CdZnGa4O8 (F-43m) by RPBE => unit cell volume 662.5 Å³, number of formula units Z 4, volume per atom 11.83 Å³